## Ag2 Ge1 Sr2 (No. 12)
DFT (r2SCAN) results
hyperbolic spectral bandwidth Δ(ħω): 0.00 eV
absorptive part ε_2 of the interband dielectric function averaged from 800 to 2500 nm: 29